Computed values

crystal	space group	case	functional	remark	result	experiment
orthorhombic InCuNi14	No. 38	-	r²SCAN	-	unscreened plasma frequency 5.10 eV; vF,rms 3.18 ×10⁵ m/s; ρ0λ product 8.42 ×10⁻¹⁶ Ω m²; minimum plasma frequency 4.83 eV; ωp,max 5.28 eV; best-axis ρλ 7.15 ×10⁻¹⁶ Ω m²	-
wurtzite silicon carbide	-	-	r²SCAN	-	elastic constant C44 165.7 GPa; VRH Poisson's ratio 0.157; polycrystalline longitudinal elastic wave velocity vl 12.42 km/s; vt (polycrystal) 7.924 km/s; ΘD (elastic) 1191 K	SiC (phase not stated): Poisson's ratio = 0.19 (298 K), longitudinal speed of sound = 11400 m/s, or 11.4 km/s, transverse speed of sound = 7.64 km/s (ceramic, density 3.1 g/cm3, acoustic microscopy pulse echo), Debye temperature = 1200 K (298 K)
cubic cadmium sulfide (110) on a rhombohedral KSmS2(10-14) substrate	-	-	r2SCAN+rVV10	-	ideal work of separation 0.685 J/m^2; minimum interfacial distance 2.63 Å; interfacial dipole 1.47 eV	-
Bi2O2S	Pnnm	+1% uniaxial strain along [001]	PET-MAD-S 1.6 (machine-learned potential)	without LO-TO splitting	maximum zone-center phonon frequency (no LO-TO splitting) 534 cm^-1	-
rhombohedral LuTlTe2	No. 166	at 300 K	r2SCAN+rVV10	-	lattice thermal conductivity along the a axis within a single 100 nm grain 1.1 W/m-K; lattice thermal conductivity κL of an individual 100 nm crystallite along the b axis 1.1 W/m-K; c-axis lattice thermal conductivity of a single 100 nm grain 0.80 W/m-K	-
cubic CuRhAgSi	No. 216	-	PET-MAD-S 1.6 (machine-learned potential)	-	lowest ω_opt(Γ) (< 0 if imaginary) 142.8 cm^-1	-
SrAg2BSe4	I222	-	r²SCAN	-	interband contribution to ε2 at 0.5 eV 13; interband contribution to ε2 at 0.75 eV 14; interband contribution to ε2 at 1 eV 5.9; interband contribution to ε2 at 1.25 eV 5.1; interband contribution to ε2 at 1.5 eV 3.9; interband contribution to ε2 at 2 eV 1.5	-
monoclinic Bi2Ca6AsP	No. 14	Co substituting for Ca (CoCa), site 4e at 0.14 0.04 0.25, in the growth that favours it most	r2SCAN+rVV10 with HSE06 band edges	-	formation energy at the VBM for charge state +3 2.07 eV; formation energy at the VBM for charge state +2 1.75 eV; formation energy at the VBM for charge state +1 1.80 eV; formation energy at the VBM for charge state 0 2.04 eV; formation energy at the VBM for charge state -1 3.08 eV; formation energy at the VBM for charge state -2 5.04 eV	-
rhombohedral NpU3Tl2O12	No. 166	-	r2SCAN+U	-	energy separation between the spin-up and spin-down valence band maxima 0.96 eV; energy of the other spin channel's band edge above the conduction band minimum 0.01 eV	-
tetragonal MoTiCu6Se8	No. 111	at 300 K	r²SCAN	-	lattice thermal conductivity along the a axis within a single 100 nm grain 2.7 W/m-K; lattice thermal conductivity κL of an individual 100 nm crystallite along the b axis 2.7 W/m-K; c-axis lattice thermal conductivity of a single 100 nm grain 2.6 W/m-K	-
orthorhombic ZnDy2S4	No. 62	Zn antisite on the S site (ZnS), site 8d at 0.17 0.52 0.25	DD-RSH-CAM	further charges may be stable; 4f levels left out	transition level (2+/4+) above Ev 1.76 eV; transition level (2+/4+) below Ec 2.09 eV; transition level (0/2+) above Ev 2.92 eV; transition level (0/2+) below Ec 0.93 eV; acceptor level (-/0) above Ev 3.62 eV; acceptor level (-/0) below Ec 0.23 eV	-
hexagonal beryllium oxide (11-20)/tetragonal copper gallium sulfide (101) interface	-	-	r2SCAN+rVV10 with HSE06 band edges	-	valence band discontinuity ΔEv (positive if higher in the film) -3.18 eV; conduction band discontinuity ΔEc (positive if higher in the film) 4.23 eV	-
monoclinic In8Te2Se3S3	No. 6	neutral S vacancy (VS) (site 2 of 3), 32-atom cell	r2SCAN+D4	-	theoretical widest gap in the density of states around EF 0.511 eV; theoretical E_LUMO − E_HOMO 0.511 eV	-
Hf4Ir2Pd2Sn2SbAs	Pm	(10-1) surface	r²SCAN	-	specific surface energy 1.2 J/m^2	-
β-ruthenium tetraphosphide	No. 2	conduction electrons	r2SCAN+SOC	The undoped crystal's own electrons and holes change the coefficient by 10 μV/K or more up to 10¹⁸ per cm³ at 900 K, and the second set's often at heavier doping and lower temperature too. Those values hang on the gap, and on giving electrons and holes the same relaxation time. r2SCAN usually makes a gap too narrow. HSE06 gives these bands a gap of 1.92 eV	maximum power factor per unit relaxation time (PF/τ) for Seebeck magnitudes ≥ 100 μV/K at room temperature 14 ×10¹⁰ W/(m K² s)	-
tetragonal PtCoP	No. 129	-	r²SCAN	-	lightness (L*) 72; CIE a* 1; b* coordinate in CIELAB colour space 5; chroma C* 5	-